At the r²SCAN level, Sc2TiO (scandium titanium oxide) (space group Cmmm) shows a volume of the conventional unit cell (Z = 2) of 128.9 Å³ and a volume per atom of 16.12 Å³.

According to r²SCAN, intermetallic Zr3Co (space group I-42m) has a volume of the conventional unit cell (32 atoms) of 625.3 Å³.

At the GFN1-xTB (tight binding) level, Al7P6Sb (space group R3m) shows a volume of the conventional unit cell (hexagonal axes) of 918.7 Å³ and a number of atoms in the cell of 42.

At the HSEsol level, intermetallic TaFePtPd (space group I-4m2) shows a volume of the conventional unit cell (8 atoms) of 116.5 Å³.

At the SCAN level, antimony arsenide (space group R3m) shows a volume of the conventional unit cell (hexagonal axes) of 152.0 Å³, a number of formula units Z of 3 and a volume per atom of 25.33 Å³.

According to r2SCAN+rVV10, tricadmium silicate (space group P4/nmm) has a volume of the conventional unit cell (Z = 2) of 230.6 Å³.

According to r²SCAN, intermetallic Y3Zn9Al2 (space group Immm) has a volume of the conventional unit cell (Z = 2) of 496.2 Å³ and a volume per atom of 17.72 Å³.

At the r2SCAN+rVV10 level, KNa2CuBr4 (space group Cmcm) shows a volume of the conventional unit cell (Z = 4) of 856.0 Å³.

At the rigid-ion Morse (force field) level, MgNi3O4 (space group R-3m) shows a volume of the conventional unit cell (hexagonal axes, 24 atoms) of 222.6 Å³.

At the vdW-DF2 level, europium hydride chloride (space group P4/nmm) shows a volume of the conventional unit cell (Z = 2) of 119.2 Å³ and a volume per atom of 19.87 Å³.

According to r²SCAN, FeV4S8 (iron vanadium sulfide) (space group F-43m) has a volume of the conventional unit cell of 933.4 Å³, a number of formula units Z of 4 and a volume per atom of 17.95 Å³.

At the r²SCAN level, intermetallic Mg6RuIn2 (space group P-62m) shows a volume of the conventional unit cell of 187.7 Å³ and a number of formula units Z of 1.

According to r²SCAN, Ta2CoB2 (tantalum cobalt boride) (space group P4/mbm) has a volume of the conventional unit cell (10 atoms) of 111.7 Å³ and a volume per atom of 11.17 Å³.

At the PBEsol level, intermetallic MgScCu2 (space group Fm-3m) shows a volume of the conventional unit cell (16 atoms) of 250.8 Å³.

At the r²SCAN level, Li2MgNiO4 (lithium magnesium nickel oxide) (space group P2/c) shows a volume of the conventional unit cell of 134.2 Å³, a number of atoms in the cell of 16 and a volume per atom of 8.390 Å³.

At the EAM (force field) level, intermetallic TiAl3Co4 (space group Im-3m) shows a volume of the conventional unit cell (16 atoms) of 215.4 Å³.

According to PBEsol, Ti2WCoSi4 (space group Pm) has a volume of the conventional unit cell of 108.5 Å³ and a number of atoms in the cell of 8.

At the PET-OMAD-S+D3(BJ) (machine-learned potential) level, CaMg7Si4 (calcium magnesium silicide) (space group P-43m) shows a volume of the conventional unit cell of 254.6 Å³, a number of atoms in the cell of 12 and a volume per atom of 21.22 Å³.

At the MACE-MPA-0 (machine-learned potential) level, BaSr2NiSi2O8 (space group P-3m1) shows a volume of the conventional unit cell of 188.9 Å³ and a number of atoms in the cell of 14.

At the r²SCAN level, V4AlB5 (vanadium aluminum boride) (space group Amm2) shows a volume of the conventional unit cell of 190.0 Å³, a number of atoms in the cell of 20 and a volume per atom of 9.498 Å³.

According to r2SCAN+rVV10, ZnZrTe (zinc zirconium telluride) (space group P4/nmm) has a volume of the conventional unit cell (Z = 2) of 130.0 Å³.

At the PET-OMat-S (machine-learned potential) level, RuNiSi4 (ruthenium nickel silicide) (space group C2/m) shows a volume of the conventional unit cell of 335.7 Å³ and a number of formula units Z of 4.

At the PBE level, GST124 (space group I-4m2) shows a volume of the conventional unit cell of 451.1 Å³ and a number of formula units Z of 2.

According to PBE, SnGeSi8 (space group R3m) has a volume of the conventional unit cell (hexagonal axes) of 662.4 Å³ and a number of formula units Z of 3.

According to vdW-DF, PdCoO2 delafossite has a volume of the conventional unit cell (hexagonal axes) of 132.9 Å³, a number of atoms in the cell of 12 and a volume per atom of 11.08 Å³.

At the r²SCAN level, Ta3SiC2 (space group P63/mmc) shows a volume of the conventional unit cell of 153.5 Å³ and a number of formula units Z of 2.

At the SevenNet-0 (machine-learned potential) level, tantalum mononitride (space group P-62m) shows a volume of the conventional unit cell of 69.28 Å³ and a number of formula units Z of 3.

According to r²SCAN, KPuO4 (potassium plutonium oxide) (space group C2/c) has a volume of the conventional unit cell (24 atoms) of 384.2 Å³.

According to SCAN, hexagonal diamond (carbon) has a volume of the conventional unit cell (4 atoms) of 22.54 Å³ and a volume per atom of 5.635 Å³.

At the HSE12s level, intermetallic Sr2Mg5Ga3 (space group Amm2) shows a volume of the conventional unit cell (Z = 2) of 518.2 Å³.

At the r²SCAN level, GdMnO4 (gadolinium manganese oxide) (space group I4_1/amd) shows a volume of the conventional unit cell of 323.8 Å³ and a number of formula units Z of 4.

According to r2SCAN+D3(BJ)-ATM, intermetallic Al2Sn (space group Fm-3m) has a volume of the conventional unit cell (Z = 4) of 288.7 Å³ and a volume per atom of 24.06 Å³.